Simulation summary

With rMGGAC, we obtain for the tantalum phosphide TaP (space group I4₁md, #109) (+1.5% biaxial strain parallel to (100)) a reflectivity at 589 nm of 45.76 %, a n(589 nm) of 3.845, an extinction coefficient at 589 nm of 2.209, a n(193 nm) of 2.447 and an extinction coefficient at 193 nm of 2.387.

Calculations on the barium indium oxide Ba₃In₂O₆ (space group I4/mmm, #139) (-2.4% biaxial strain parallel to (001)) with SCAN0 (remark: doubtful) yield a reflectivity at 589 nm of 9.908 % and a n(589 nm) of 1.919.

With LAK, we obtain for Co2PdGeSi2 (space group P4/mmm) (at 12 GPa) a reflectivity at 589 nm of 51.43 %, a n(589 nm) of 2.684, an extinction coefficient at 589 nm of 2.921, a n(193 nm) of 2.804 and an extinction coefficient at 193 nm of 2.196.

With DFT (r2SCAN), we obtain for Al₄N₂AsSb (space group P4̄m2, #115) (remark: doubtful) a reflectivity at 589 nm of 15.05 % and a n(589 nm) of 1.250.

Calculations on the tungsten molybdenum silicide WMo₄Si₃ (space group I4/mcm, #140) (shear strain of +0.75% between the [100] and [001] directions) with DFT-PBEsol yield a reflectivity at 589 nm of 49.20 %, a n(589 nm) of 3.626, an extinction coefficient at 589 nm of 2.675, a n(193 nm) of 2.336 and an extinction coefficient at 193 nm of 2.094.

Calculations on TaNbRh₆ intermetallic (space group P4/mmm, #123) (-1.5% biaxial strain parallel to (001)) with DFT-PBEsol yield a reflectivity at 589 nm of 61.32 %, a n(589 nm) of 4.590, an extinction coefficient at 589 nm of 4.027, a n(193 nm) of 0.864 and an extinction coefficient at 193 nm of 2.329.

Calculations on the calcium magnesium selenide Ca₂MgSe₃ (space group Immm, #71) with HSE06+BSE yield a reflectivity at 589 nm of 19.52 % and a n(589 nm) of 2.583.

Calculations on the strontium hafnium platinum oxide Sr₂HfPtO₆ (space group Fm3̄m, #225) (at 10 GPa) with HSE06+BSE yield a reflectivity at 589 nm of 14.99 % and a n(589 nm) of 2.264.

With DFT (r2SCAN), we obtain for Zr₄SiCdC₂ (space group P6̄m2, #187) a reflectivity at 589 nm of 53.52 %, a n(589 nm) of 2.742, an extinction coefficient at 589 nm of 3.098, a n(193 nm) of 2.097 and an extinction coefficient at 193 nm of 2.248.